Calculated properties

* CoZnP₂O₇ in P1̄, triclinic: r2SCAN+U E_above_hull 18 meV per atom, ρ 4.16 g/cc
* Zr₂HfS₃Se₃ in R3, rhombohedral, -1% uniaxial strain along [11-20]: rev-vdW-DF2 directionally averaged hole effective mass (harmonic mean) 0.283 m_e, strain energy 0.915 meV per atom, σ (uniaxial, tension positive) -1.173 GPa
* Sn₃Pt₁₅Ti₂ in R3̄m, rhombohedral: r2SCAN magnetic moment 0.00 μB/atom
* interface of MgS₀.₇₅Te₀.₂₅ with InP (substrate: InP(110)): HSE06 + SOC valence band offset E_v(first layer) − E_v(second layer) -0.848 eV, calculated band gap E_g of the first layer 3.03 eV, calculated band gap E_g of the second layer 1.38 eV